Formula  Symmetry  Functional  Remark  Carrier concentration n = p in the undoped material at 600 K [cm^-3]  Carrier concentration n = p in the undoped material at 900 K [cm^-3]
3R-MoSeS  R3m  r2SCAN + spin-orbit coupling  The undoped crystal's own electrons and holes change the coefficient by 10 μV/K or more up to 10¹⁸ per cm³ at 900 K, and the second set's often at heavier doping and lower temperature too. Those values hang on the gap, and on giving electrons and holes the same relaxation time. r2SCAN usually makes a gap too narrow. HSE06 gives these bands a gap of 1.33 eV  1.5e+16  6.4e+17